Computed values

formula	symmetry	functional	remark	result	observed
WO3	Pm	r2SCAN meta-GGA	-	density 6.09 g/cm³	WO3 (P21/c): density 7.16 g/cm³
GaCrTe3	R-3	r2SCAN+rVV10	-	density 5.87 g/cm³; energy above competing phases 89 meV/atom; cohesive energy 3.19 eV/atom; states at Fermi level 0.05 per eV per atom	-
orthorhombic LuWB4	#55	r2SCAN meta-GGA	-	density 10.85 g/cm³; energy above competing phases -43 meV/atom; cohesive energy 6.81 eV/atom	-
rhombohedral Fe7Ge	#166	r2SCAN meta-GGA	-	density 8.11 g/cm³; energy above competing phases 5 meV/atom; cohesive energy 4.62 eV/atom; states at Fermi level 0.43 per eV per atom	-
orthorhombic Rb2PdF3Br	#38	r2SCAN meta-GGA	-	density 4.354 g/cm³; mean distance to the nearest neighbour 2.284 Å; lattice constant a 3.860 Å; lattice constant b 10.30 Å; lattice constant c 7.948 Å; mean distance from the Br site to its first shell of neighbours 2.407 Å	-
monoclinic AgAs15O40	#5	r2SCAN meta-GGA	-	density 4.44 g/cm³; energy above competing phases 62 meV/atom; cohesive energy 3.90 eV/atom	-
rhombohedral YCu3AgBe	#160	r2SCAN meta-GGA	-	density 7.66 g/cm³; energy above competing phases 24 meV/atom; cohesive energy 3.95 eV/atom; states at Fermi level 0.39 per eV per atom	-
Hf9HgSn2	P42/mmc	r2SCAN meta-GGA	-	density 13.23 g/cm³; energy above competing phases 40 meV/atom; cohesive energy 5.55 eV/atom; states at Fermi level 0.82 per eV per atom	-
orthorhombic La2PdGa3	#69	r2SCAN meta-GGA	-	density 6.989 g/cm³; mean distance to the nearest neighbour 2.764 Å; lattice constant a 8.277 Å; lattice constant b 8.865 Å; lattice constant c 15.37 Å; mean distance from the La site to its 12 nearest neighbours 3.294 Å	-
orthorhombic ScVIr5SnB2	#26	r2SCAN meta-GGA	-	density 14.41 g/cm³; energy above competing phases 116 meV/atom; cohesive energy 6.56 eV/atom; states at Fermi level 0.21 per eV per atom	-
triclinic GaAsO4·H2O	#2	r2SCAN meta-GGA	-	density 4.37 g/cm³; energy above competing phases -7 meV/atom; cohesive energy 4.15 eV/atom	-
tetragonal YSc2AgN	#123	r2SCAN meta-GGA	-	density 5.31 g/cm³	-
Fe58Nb16Si16B10 amorphous alloy (at.%)	-	r2SCAN meta-GGA	a learned potential made the glass	density 7.17 g/cm³	-
tetragonal Ta2Mn	#140	r2SCAN meta-GGA	-	density 14.29 g/cm³; cohesive energy 6.32 eV/atom; states at Fermi level 0.925 per eV per atom	-
trigonal Zr4SnS7Se3	#156	r2SCAN+D3(BJ)	-	density 4.426 g/cm³; mean distance to the nearest neighbour 2.591 Å; lattice constant a 3.706 Å; lattice constant c 29.80 Å; mean distance from the Zr site to its 6 nearest neighbours 2.596 Å	-
monoclinic CrAsTe4	#10	r2SCAN+rVV10	-	density 6.55 g/cm³	-